Calculated properties

Rb2KSbSe4 in #121 by r2SCAN with spin–orbit coupling -> SOC-induced split-off energy of the valence band 0.20 eV, magnitude of the valence-band spin splitting 0.00 meV, valence-band spin-splitting strength αv 0.07 eV Å, SOC-induced conduction-band spin splitting 0.00 meV
(110) LaNd3Ag4Cl16 surface in #81 by r2SCAN+rVV10 -> surface energy 0.4 J/m^2
YSbO4 in #14 by r2SCAN -> electron–LO-phonon coupling constant αe 1.99, polaronic binding energy of a conduction electron 132 meV, electron polaron mass 0.79 mₑ, average ħω_LO 65 meV
BaPd5As2 in #71 by r2SCAN -> computed band gap Eg 0.0 eV
C6H15N3O10P2 in P21 by r2SCAN+rVV10 -> mean Bader charge on carbon atoms 0.67 e, mean Bader charge on hydrogen atoms 0.44 e, mean Bader charge on phosphorus atoms 3.88 e, mean Bader charge on oxygen atoms -1.46 e, mean Bader charge on nitrogen atoms -1.30 e
K2NiF4-type Ca2GeO4 in #139 by r2SCAN -> ratio of bulk to shear moduli (K/G) 1.62, longitudinal acoustic velocity 8.01 km s⁻¹, shear sound velocity 4.67 km s⁻¹, average sound velocity 5.18 km s⁻¹, θD 680 K, minimal lattice thermal conductivity (k_min) 1.9 W/(m·K)
Ti2In in #194, neutral oxygen interstitial defect (O_i), relative to the pure elements, supercell of 36 atoms by HSE06 (remark: doubtful: it includes the strain energy of another functional's geometry) -> energy of formation -4.3 eV
K3PdH3 in #136 by r2SCAN -> ΔE_hull 12 meV atom⁻¹, energy of cohesion 2.25 eV per atom, calculated density 2.54 g cm⁻³
K2AuSbBr6 in #1 by r2SCAN+rVV10 -> average volume per atom 34 Å³ per atom
V14MoRh in P4/mmm by r2SCAN -> ħω_p 5.87 eV, root-mean-square Fermi velocity 3.71 ×10⁵ m/s, ρ0 × λ 5.65 ×10⁻¹⁶ Ω m², ωp,min 5.85 eV, plasma frequency along the direction where it is highest 5.90 eV, resistivity × MFP along the best axis 5.61 ×10⁻¹⁶ Ω m²
CuSe2 in #194 by r2SCAN -> ħω_p (intraband, unscreened) 4.28 eV, smallest principal value of unscreened ħω_p 3.98 eV, lowest plasmon frequency 16.45 eV, solar absorptance αs (opaque) 48 %, width of the photon-energy range with hyperbolic dispersion 0.00 eV [experiment: CuSe2 (phase not stated): plasma energy = 5.4 eV (approximate, free-carrier part with interband transitions removed, reflectivity Drude-oscillator fit)]
tetragonal spinel CuCr2O4 by r2SCAN+U -> VBM offset between the two spin channels 0.71 eV, opposite-spin conduction band edge above the CBM 2.19 eV
CuCrV4O12 in #5 by r2SCAN+U -> ΔE_hull 26 meV atom⁻¹, calculated density 3.61 g cm⁻³
CaSc2O4(001) on an InGaSb2(112) [zincblende (110)] substrate by r2SCAN+rVV10 -> ideal work of separation 0.64 J/m^2, closest atomic contact across the interface 2.21 Å, dipole-induced potential shift at the interface -0.72 eV
ordered Sr1.5Ca0.5Au3Sn2 in #166 by r2SCAN -> real part ε1 of the complex permittivity for 633 nm light -2.8, Im(ε) at 633 nm 19
Y2Fe2Co15 in #166 by r2SCAN -> density of states at the Fermi energy 0.66 per eV per atom
UNpIr6 in #123 by r2SCAN -> N(EF) including spin-orbit coupling 0.61 per eV per atom
AuInS2 in I-42d by r2SCAN -> lowest zone-center optical phonon frequency (negative if imaginary) -40.85 1/cm
ordered Ba0.25Ca0.75O in #221 by HSE06 -> bulk modulus B0 98 GPa
non-crystalline Al2O3–Y2O3–SiO2 (42 mol% Al2O3, 36.6 mol% Y2O3, 21.4 mol% SiO2) by HSE06 (remark: a learned potential made the glass) -> computed energy gap including band tails 5.437 eV
TlS2O6F2 in #147 by r2SCAN+rVV10 -> minimum interatomic separation between neighbouring layers 3.03 Å
Zn3TeS2 in #9, nitrogen dopant on a tellurium site (NTe) by r2SCAN with HSE06 band edges -> transition level ε(0/-) measured from the VBM 0.07 eV, transition level ε(0/-) measured down from the CBM 2.50 eV
HgNi2Br6 in #162 by r2SCAN+U+rVV10 -> net spin moment 0.0 μB per atom
Ba2Ca2GaSn in #2 by PET-OMAD-S (machine-learned potential) -> heat of formation -0.4 eV per atom
Ca5Sn3O in #140 by r2SCAN -> heat of formation -1.3 eV per atom
ordered Hf0.5Ti0.5Zn3 in #187 by r2SCAN -> Vzz(Hf) 12.1 ×10²¹ V/m², electric field gradient asymmetry η at the hafnium nucleus 0.00, magnitude of CQ(Hf) 986 MHz, maximum hafnium nuclear quadrupole resonance (NQR) frequency 211 MHz, Vzz(Ti) 1.39 ×10²¹ V/m², electric field gradient asymmetry η at the titanium nucleus 0.00
TlGaSSe in C2/m by LDA (remark: doubtful: it includes the strain energy of another functional's geometry) -> heat of formation -0.3 eV per atom
bilayer with CdCl2 on top of HfS3 by r2SCAN+rVV10 -> E_bind 12.2 meV Å⁻², interlayer spacing 3.38 Å, interface dipole (ID) -0.0263 eV
BaEuRu2Ir2Ge4 in #21 by HSE06 -> heat of formation -0.7 eV per atom
CeMo2O8 in #164 by r2SCAN+rVV10 -> Vzz(Ce) 13.6 ×10²¹ V/m², electric field gradient asymmetry η at the cerium nucleus 0.00, Vzz(Mo) 5.00 ×10²¹ V/m², electric field gradient asymmetry η at the molybdenum nucleus 0.00, magnitude of CQ(Mo) 2.66 MHz, maximum molybdenum nuclear quadrupole resonance (NQR) frequency 0.797 MHz
La2Ni2Ga in #71 by r2SCAN -> lowest zone-center optical phonon frequency (negative if imaginary) 74.33 1/cm
monoclinic LaPO4, evaluated at temperature T = 600 K by r2SCAN -> frequency at 50% cumulative lattice thermal conductivity 63 1/cm, frequency at 90% cumulative lattice thermal conductivity 308 1/cm